rhombohedral Sn5Sb2Te8 (space group #166) | HSE06 | theoretical least direct gap: 0.37 eV
MnNb2O6 (space group P42/mnm) | r2SCAN | theoretical least direct gap: 1.15 eV
tetragonal Rb2CuPdCl5 (space group #123) | HSE06 | theoretical least direct gap: 2.34 eV | density: 3.50 g/cm³ | energy above competing phases: 31 meV/atom
trigonal Rb2BaHfSi2O8 (space group #164) | HSE06 | theoretical least direct gap: 6.03 eV
norbergite (Mg3SiO4F2) | HSE06 | theoretical least direct gap: 7.19 eV
Na2BeCl4 (space group P21/m) | PBE | theoretical least direct gap: 5.15 eV
monoclinic ScAlO3 (space group #15) | PBE | theoretical least direct gap: 4.34 eV
orthorhombic CsCuO2 (space group #63) | r²SCAN+rVV10 | theoretical least direct gap: 1.62 eV
rhombohedral Tl3SbS3 (space group #160) | HSE06 | theoretical least direct gap: 1.93 eV
Cs2PaF7 (space group P63mc) | HSE06 | theoretical least direct gap: 6.66 eV
orthorhombic CaHfO3 | HSE06 | theoretical least direct gap: 6.16 eV
tetragonal Be2SiSe4 (space group #82) | HSE06 | theoretical least direct gap: 2.89 eV